Simulation summary

LaZrNi10 (Pmmm) was studied in r²SCAN, where its total magnetic moment per atom equals 0.3 μ_B/atom.
BaSnTeO6 (P312) (absolute temperature 300 K) was studied in r²SCAN, where its v_median of heat carriers along the axis of largest κ equals 2.0 km/s and its median phonon lifetime (heat-carrying modes, κ_max direction) equals 13 ps.
RhIrZnSi (F-43m) was studied in r²SCAN, where its shear modulus G equals 62.3 GPa, its Young's modulus equals 173 GPa, its Poisson ratio equals 0.39, its density equals 12.5 g/cm3, its inverse volume compressibility equals 251 GPa and its universal anisotropy index A^U equals 0.41.
Within r²SCAN, magnesium oxalate (MgC2O4) (P2_1/c) is found to have a hole eff. mass (12° from bc-plane normal) of 1.8 m0, a hole eff. mass (b direction) of 2.4 m0 and a mh at 12° to [001] of 3.2 m0.
Y3Ru2Au (P4/mmm) was studied in HSE06, where its D(E) averaged from about 0.4 eV below to about 0.4 eV above EF equals 0.379 states/eV per atom.
Ag2Se2O7 (P-1) was studied in r²SCAN, where its energy above the convex hull equals 20 meV/atom, its crystal binding energy relative to isolated atoms equals 3.31 eV/atom and its density equals 5.13 g/cm3.
Zn3MnTe4 (P-43m) was studied in r2SCAN+rVV10, where its mean atomic volume equals 29 Å^3/atom.
Within r²SCAN, Ti6ZnAl5 (Cmmm) is found to have a 11 component of the elastic stiffness tensor in Voigt notation of 168 GPa, a 12 component of the elastic stiffness tensor in Voigt notation of 96.5 GPa, a 13 component of the elastic stiffness tensor in Voigt notation of 81.1 GPa, a 22 component of the elastic stiffness tensor in Voigt notation of 163 GPa, a 23 component of the elastic stiffness tensor in Voigt notation of 80.7 GPa and a 33 component of the elastic stiffness tensor in Voigt notation of 178 GPa.
Within HSE06 + SOC, holes in Ti3Sn2O10 (Cmm2) is found to have a thermopower at 300 K for a doping level of 1e+18 cm⁻³ of 560 μV K⁻¹, a thermopower at 300 K for a doping level of 1e+19 cm⁻³ of 363 μV K⁻¹, a thermopower at 300 K for a doping level of 1e+20 cm⁻³ of 175 μV K⁻¹ and a thermopower at 300 K for a doping level of 1e+21 cm⁻³ of 51 μV K⁻¹.
Within PET-OMAD-S (machine-learned potential), ordered In0.25Ga0.75Sb0.5As0.5 (P3m1) is found to have a bulk modulus of 50 GPa.
perovskite cerium scandate was studied in r2SCAN+U, where its density-of-states mass of conduction electrons equals 30 m0, its effective DOS Nc (T = 300 K) equals 4.1e+21 cm⁻³, its energy difference from the first conduction band to the next with the same spin equals 0.00 eV, its effective hole mass for density of states calculations equals 35 m0, its effective density of states for holes at T = 300 K equals 5.2e+21 cm⁻³ and its energy separation to the next valence band of the same spin equals 0.00 eV.
An interstitial H atom in ordered CdTe0.75Se0.25 (P-43m) (under the most favorable growth conditions for the defect) was studied in r2SCAN+rVV10 with HSE06 band edges, where its E_f(q = +1, EF = E_VBM) equals 0.80 eV and its E_f(q = -1, EF = E_VBM) equals 3.33 eV.
In0.53Sn0.47O1.73 glass was studied in r²SCAN (remark: a learned potential made the glass), where its total dielectric constant (electronic + ionic) equals 15.9.
Ti7Zn2In3 (Fmmm) was studied in r²SCAN, where its avg. Bader vol. (Ti) equals 14.2 Å^3, its avg. Bader vol. (Zn) equals 20.1 Å^3 and its avg. Bader vol. (In) equals 24.6 Å^3.
Within optB88-vdW, HgHfPd (P4/nmm) (remark: doubtful: it includes the strain energy of another functional's geometry) is found to have a ΔHf of -0.4 eV/atom.
Within r²SCAN, RuIrSi2 (Cm) is found to have a mean atomic volume of 13 Å^3/atom.